PBEsol gives orthorhombic cobalt phosphosulfide (Pca2_1, #29) a volume of the conventional unit cell (Z = 4) of 152.4 Å³.
PBE gives aluminum nitride a volume of the conventional unit cell of 42.69 Å³ and a number of formula units Z of 2.
r²SCAN gives orthorhombic Si5C3Ge2 (Imm2, #44) (remark: doubtful: it relaxed to a cell whose proportions differ from the given one's by over 8%) a volume of the conventional unit cell (Z = 2) of 275.9 Å³.
SevenNet-0 (machine-learned potential) gives cubic GaHg3N (Pm-3m, #221) a volume of the conventional unit cell (Z = 1) of 111.7 Å³.
r²SCAN predicts that PdPtCu2 (P4/mmm) has a volume of the conventional unit cell of 53.22 Å³ and a number of formula units Z of 1.
LDA predicts that tetragonal CeBC (I4mm, #107) has a volume of the conventional unit cell (Z = 2) of 89.91 Å³.
PBEsol predicts that orthorhombic NbZrGe2 (Immm, #71) has a volume of the conventional unit cell of 140.1 Å³, a number of formula units Z of 2 and a volume per atom of 17.51 Å³.
r²SCAN predicts that tetragonal Pt4Cr3 (I4/mmm, #139) has a volume of the conventional unit cell of 191.4 Å³ and a number of formula units Z of 2.
PET-OMat-S (machine-learned potential) gives fcc molybdenum a volume of the conventional unit cell (4 atoms) of 63.87 Å³ and a volume per atom of 15.97 Å³.
r²SCAN+rVV10 gives trigonal Sn17PdSe36 (P-3m1, #164) a volume of the conventional unit cell of 1407 Å³ and a number of atoms in the cell of 54.
r²SCAN+U gives orthorhombic VCrY2O8 (F222, #22) a volume of the conventional unit cell (48 atoms) of 635.5 Å³.
LDA predicts that scheelite-type calcium tungsten oxide has a volume of the conventional unit cell of 293.5 Å³ and a number of formula units Z of 4.
PET-OMAD-S (machine-learned potential) predicts that trigonal CaMg2AsBi (P3m1, #156) has a volume of the conventional unit cell (5 atoms) of 130.5 Å³.
r²SCAN+rVV10 gives triclinic C20H12FIO2S (P-1, #2) a volume of the conventional unit cell (Z = 2) of 827.3 Å³.
PBEsol predicts that tetragonal AuCuBa2O4 (P4/mmm, #123) has a volume of the conventional unit cell of 132.4 Å³ and a number of formula units Z of 1.
vdW-DF-C09 gives ZnCu3O4 (Pm-3m) a volume of the conventional unit cell of 74.75 Å³, a number of atoms in the cell of 8 and a volume per atom of 9.344 Å³.